Simulation summary

crystal; symmetry; system; method; remark; result
monoclinic TiGe2O6; #15; niobium at the titanium position; r2SCAN with HSE06 band edges; further charges may be stable; "no-phonon line energy for hole trapping by the defect in charge state 0 4.30 eV; reorganisation energy λ for hole capture by a centre of charge 0 0.84 eV; average phonon energy for hole capture in charge state 0 81 meV; lower bound to the Huang-Rhys S factor for hole capture at a centre in charge state 0 10.5; classical energy barrier for hole capture by multiphonon emission at charge 0 3.54 eV; PL peak position for radiative hole capture by the 0 charge state 3.46 eV"
monoclinic BaSrMgSi2O7; #4; nitrogen at the oxygen position, at (0.35, 0.33, 0.74), Wyckoff 2a; r2SCAN with HSE06 band edges; -; "ZPL energy for electron capture by the 0 charge state 3.73 eV; Franck–Condon relaxation energy on electron trapping by the 0 charge state 1.19 eV; mean energy of the phonons coupled to electron capture by a center of charge 0 81 meV; lower bound on the electron–phonon coupling strength (Huang–Rhys S) for electron capture at defect charge 0 14.8; classical ΔEb for nonradiative electron capture at charge 0 1.35 eV; vertical emission energy for radiative electron capture by the 0 state 2.54 eV"
orthorhombic In2AlN3; #36; aluminum vacancy defect; r2SCAN with HSE06 band edges; further charges may be stable; "no-phonon line energy for hole trapping by the defect in charge state +2 1.11 eV; reorganisation energy λ for hole capture by a centre of charge +2 0.67 eV; average phonon energy for hole capture in charge state +2 69 meV; lower bound to the Huang-Rhys S factor for hole capture at a centre in charge state +2 9.7; classical energy barrier for hole capture by multiphonon emission at charge +2 0.07 eV"
stannite CuZn2GaSe4; #121; selenium vacancy defect; r2SCAN with HSE06 band edges; -; "ZPL energy for electron capture by the +2 charge state 1.09 eV; classical ΔEb for nonradiative electron capture at charge +2 0.00 eV"
monoclinic MgBe2S3; #9; lithium at the beryllium position, at (0.5, 0.24, 0.99), Wyckoff 4a; r2SCAN with HSE06 band edges; further charges may be stable; "ZPL energy for electron capture by the 0 charge state 3.19 eV; Franck–Condon relaxation energy on electron trapping by the 0 charge state 0.56 eV; mean energy of the phonons coupled to electron capture by a center of charge 0 48 meV; lower bound on the electron–phonon coupling strength (Huang–Rhys S) for electron capture at defect charge 0 11.5; classical ΔEb for nonradiative electron capture at charge 0 3.13 eV; vertical emission energy for radiative electron capture by the 0 state 2.63 eV"
brannerite-type MgV2O6; -; molybdenum at the vanadium position; r2SCAN with HSE06 band edges; -; "no-phonon line energy for hole trapping by the defect in charge state 0 3.28 eV; reorganisation energy λ for hole capture by a centre of charge 0 0.50 eV; average phonon energy for hole capture in charge state 0 73 meV; lower bound to the Huang-Rhys S factor for hole capture at a centre in charge state 0 6.8; classical energy barrier for hole capture by multiphonon emission at charge 0 3.90 eV; PL peak position for radiative hole capture by the 0 charge state 2.78 eV"
sodalite-type Mg4P6N12S; -; silicon at the nitrogen position; r2SCAN with HSE06 band edges; -; "no-phonon line energy for hole trapping by the defect in charge state -1 4.07 eV; reorganisation energy λ for hole capture by a centre of charge -1 0.98 eV; average phonon energy for hole capture in charge state -1 65 meV; classical energy barrier for hole capture by multiphonon emission at charge -1 2.42 eV; PL peak position for radiative hole capture by the -1 charge state 3.08 eV; emission FWHM at 300 K for hole capture in charge state -1 0.65 eV"
hexagonal Ba3MgSb2O9; #194; tungsten at the antimony position; r2SCAN with HSE06 band edges; -; "no-phonon line energy for hole trapping by the defect in charge state 0 3.95 eV; reorganisation energy λ for hole capture by a centre of charge 0 1.15 eV; average phonon energy for hole capture in charge state 0 73 meV; lower bound to the Huang-Rhys S factor for hole capture at a centre in charge state 0 15.8; PL peak position for radiative hole capture by the 0 charge state 2.80 eV"
InAl3P4; P-43m; interstitial Al; r2SCAN with HSE06 band edges; further charges may be stable; "no-phonon line energy for hole trapping by the defect in charge state +2 1.26 eV; reorganisation energy λ for hole capture by a centre of charge +2 0.12 eV; PL peak position for radiative hole capture by the +2 charge state 1.14 eV; emission FWHM at 300 K for hole capture in charge state +2 0.18 eV"
Ba2ZnMoO6; Fm-3m; F on O's site; r2SCAN with HSE06 band edges; further charges may be stable; "no-phonon line energy for hole trapping by the defect in charge state 0 2.91 eV; reorganisation energy λ for hole capture by a centre of charge 0 0.88 eV; average phonon energy for hole capture in charge state 0 71 meV; lower bound to the Huang-Rhys S factor for hole capture at a centre in charge state 0 12.4; classical energy barrier for hole capture by multiphonon emission at charge 0 1.16 eV; PL peak position for radiative hole capture by the 0 charge state 2.02 eV"
tetragonal Ga2SbP; #122; oxygen at the phosphorus position; r2SCAN with HSE06 band edges; -; "no-phonon line energy for hole trapping by the defect in charge state 0 0.90 eV; reorganisation energy λ for hole capture by a centre of charge 0 0.30 eV; average phonon energy for hole capture in charge state 0 14 meV; lower bound to the Huang-Rhys S factor for hole capture at a centre in charge state 0 21.2; classical energy barrier for hole capture by multiphonon emission at charge 0 0.30 eV; PL peak position for radiative hole capture by the 0 charge state 0.60 eV"
wurtzite AlN; -; phosphorus at the nitrogen position; HSE06 hybrid DFT; further charges may be stable; "ZPL energy for electron capture by the +1 charge state 4.65 eV; Franck–Condon relaxation energy on electron trapping by the +1 charge state 0.72 eV; mean energy of the phonons coupled to electron capture by a center of charge +1 73 meV; lower bound on the electron–phonon coupling strength (Huang–Rhys S) for electron capture at defect charge +1 9.9; classical ΔEb for nonradiative electron capture at charge +1 5.32 eV; vertical emission energy for radiative electron capture by the +1 state 3.92 eV"
Ga3AlN4; Pm; N on Ga's site, site 1b at 0.0 0.5 0.5; r2SCAN with HSE06 band edges; further charges may be stable; "no-phonon line energy for hole trapping by the defect in charge state 0 2.01 eV; reorganisation energy λ for hole capture by a centre of charge 0 0.77 eV; average phonon energy for hole capture in charge state 0 51 meV; lower bound to the Huang-Rhys S factor for hole capture at a centre in charge state 0 15.1; classical energy barrier for hole capture by multiphonon emission at charge 0 0.50 eV; PL peak position for radiative hole capture by the 0 charge state 1.24 eV"
monoclinic SrGa2O4; #4; europium at the strontium position, at (0.2, 0, 0.04), Wyckoff 2a; r2SCAN with HSE06 band edges; -; "no-phonon line energy for hole trapping by the defect in charge state 0 2.97 eV; reorganisation energy λ for hole capture by a centre of charge 0 0.71 eV; average phonon energy for hole capture in charge state 0 54 meV; lower bound to the Huang-Rhys S factor for hole capture at a centre in charge state 0 13.2; classical energy barrier for hole capture by multiphonon emission at charge 0 1.79 eV; PL peak position for radiative hole capture by the 0 charge state 2.26 eV"